Calculated properties

crystal  space group  system  theory  remark  result
Cd4BeS5  I-4  (132) surface, ending in S over Cd4BeS3, from the bulk band edges  r²SCAN  -  surface electron affinity (EA) 4.33 eV
Rh6GaAl5  Cmmm, No. 65  (021) slab, top layer a half layer of Ga, then Rh  r²SCAN  -  vacuum work function 4.55 eV
CuGa4AlTe8  P-42m, No. 111  under uniaxial strain of -3% in the [001] direction  HSE06  -  unit-cell edge length a 5.993 Å; unit cell dimension c 11.68 Å; ρ_calc 5.501 g/cm^3; mean distance to the closest neighbouring atom 2.606 Å; minimum distance from Al to its nearest neighbors 2.627 Å; maximum distance from Al to its first-shell neighbors 2.627 Å
Pb2CdS2Se  P3m1  -  r²SCAN  -  reciprocal of the direction-averaged inverse hole effective mass 0.430 m0
Zr3BBi  Cmcm  -  r²SCAN  -  imaginary dielectric function ε2 (interband only) at 0.5 eV 35; imaginary dielectric function ε2 (interband only) at 0.75 eV 21; imaginary dielectric function ε2 (interband only) at 1 eV 19; imaginary dielectric function ε2 (interband only) at 1.25 eV 21; imaginary dielectric function ε2 (interband only) at 1.5 eV 22; imaginary dielectric function ε2 (interband only) at 2 eV 19
IrCo2AlGa2  I4mm, No. 107  -  HSE06  -  calculated E_gap 0.00 eV
CaSe(100)/LiI(100) stack  -  -  r²SCAN+rVV10  -  work of separation (WoS) 0.69 J m⁻²; shortest interatomic distance across the interface 2.66 Å; interface dipole barrier -0.86 eV
amorphous HfO2  -  Si on Hf's site, mean over sites  HSE06  this method failed its lab check; a learned potential made the glass; the carrier often lies away from the defect  (-/0) defect level above the top of the valence band 4.93 eV; (-/0) defect level below the bottom of the conduction band 0.69 eV; (2-/-) defect level above the top of the valence band 4.49 eV; (2-/-) defect level below the bottom of the conduction band 1.12 eV
RuFeSi  Cmcm, No. 63  (100) slab, film 3.8 angstroms in thickness  GGA-PBEsol  -  mean distance to the closest neighbouring atom 2.326 Å; geometric slab thickness excluding atomic radii 2.787 Å; closest atom–atom distance 2.324 Å
Na2SrPbCl6  R3  -  HSE06+BSE  -  binding energy E_bind of the lowest momentum-direct exciton 1.059 eV; photon energy of the first optically allowed exciton resonance 4.325 eV; RI at 589 nm (incl. excitons) 1.962
Na2MoF6  P4_2/mnm, No. 136  -  HSE06  -  calculated E_gap 2.29 eV
TaRu2Cu  Fm-3m, No. 225  keeping the TaRu2Al lattice  SCAN  -  density of electronic states g(E) within roughly 0.2 eV on either side of the Fermi level 1.343 states/eV per atom; average Fermi velocity 2.854 10⁵ m/s
cesium silver antimony chloride double perovskite  Fm-3m, No. 225  -  r²SCAN+rVV10  -  n(Cs 5p) per atom summed over filled states 6.0; normalized first moment of the occupied Cs 5p projected density of states about the VBM -8.06 eV; n(Ag 4d) per atom summed over filled states 9.9; normalized first moment of the occupied Ag 4d projected density of states about the VBM -2.94 eV; n(Sb 5s) per atom summed over filled states 1.9; normalized first moment of the occupied Sb 5s projected density of states about the VBM -8.08 eV
Li2GaBO4  I-4  -  r²SCAN  -  E above hull 31 meV per atom; atomisation energy per atom 5.30 eV/atom; ρ_calc 3.70 g/cm^3
Ba5In4Te4S7  Imm2, No. 44  -  r²SCAN and r²SCAN+rVV10  -  largest component of the Pockels tensor 2.03 pm/V; maximum n³r 27.5 pm/V; highest n³r normalized by the relative permittivity in the field direction 2.37 pm/V
AgZn3GaS5  P1, No. 1  Ag-site vacancy, lattice site 1a (0.5 0.13 0.4), growth environment most favourable for its incorporation  r²SCAN with HSE06 band edges  further charges may be stable  formation energy at the VBM for charge state +1 1.98 eV; formation energy at the VBM for charge state 0 1.23 eV; formation energy at the VBM for charge state -1 1.55 eV